Simulation summary

r²SCAN+rVV10 run on ML BiOI contacted by Ta(111) (remark: the sheet didn't stay whole) finished: unrelaxed work of separation W_sep = 1.72 J m⁻², interlayer spacing at the contact = 2.37 angstrom, contact work function = 3.91 eV, vacuum level shift on adding the 2D layer = 0.560 eV